Within DFT-r2SCAN, Zr6C3N (C2) is found to have a cell volume V of 309.8 Å³, a number of formula units Z of 2 and a volume per atom of 15.49 Å³.
Within r2SCAN+rVV10, Pd$_6$Te (R$\bar{3}$m) is found to have a cell volume V (hexagonal axes, 21 atoms) of 329.1 Å³ and a volume per atom of 15.67 Å³.
HfTaB$_4$ (P6/mmm) was studied in DFT (LDA), where its cell volume V equals 54.69 Å³ and its number of atoms in the cell equals 6.
Within DFT-r2SCAN, HfZrTi (P$\bar{6}$m2) is found to have a cell volume V (3 atoms) of 62.64 Å³ and a volume per atom of 20.88 Å³.
Within rVV10, Sn$_2$S$_3$ (C2/m) (remark: doubtful: it relaxed to a cell whose proportions differ from the given one's by over 8%) is found to have a cell volume V of 240.0 Å³, a number of formula units Z of 2 and a volume per atom of 24.00 Å³.
Within DFT-r2SCAN, La$_2$C$_2$O (C2/c) is found to have a cell volume V of 381.8 Å³ and a number of formula units Z of 4.
BiSbO$_4$(OH)$_2$ (P1) was studied in r2SCAN+D4, where its cell volume V equals 117.9 Å³, its number of formula units Z equals 1 and its volume per atom equals 11.79 Å³.
Ge2Si3 (R-3m) was studied in PET-OMAD-S (machine-learned potential), where its cell volume V (hexagonal axes) equals 631.1 Å³ and its number of formula units Z equals 6.
BaS (R3m) was studied in PET-OMat-S (machine-learned potential), where its cell volume V (hexagonal axes, Z = 6) equals 402.3 Å³.
Li$_5$Pt$_3$Sb$_3$ (I$\bar{4}$m2) was studied in DFT-PBEsol, where its cell volume V (Z = 2) equals 361.7 Å³.
Within r2SCAN+rVV10, Cs2RbIn2AlSe6 (C2) is found to have a cell volume V (Z = 8) of 3185 Å³ and a volume per atom of 33.18 Å³.
AuZn5 (P-62m) was studied in MACE-MPA-0 (machine-learned potential), where its cell volume V equals 90.83 Å³, its number of atoms in the cell equals 6 and its volume per atom equals 15.14 Å³.
Within CHGNet 0.3.0 (machine-learned potential), PdAu$_2$Ag$_2$Sb (P$\bar{4}$m2) is found to have a cell volume V of 130.6 Å³ and a number of formula units Z of 1.
Na$_5$VWSe$_8$ (C2) was studied in r2SCAN+rVV10, where its cell volume V (Z = 4) equals 1610 Å³.
Within DFT-r2SCAN, Al$_4$Si$_3$O$_{12}$ (I$\bar{4}$2d) is found to have a cell volume V of 710.6 Å³, a number of formula units Z of 4 and a volume per atom of 9.350 Å³.
Within r2SCAN+rVV10, Na3(OH)Te (R3m) is found to have a cell volume V (hexagonal axes, Z = 3) of 323.1 Å³.